Zn2GaO3(NO3) in Ima2; r2SCAN+rVV10; unit-cell volume: 461.2 Å³; number of formula units Z: 4; volume per atom: 11.53 Å³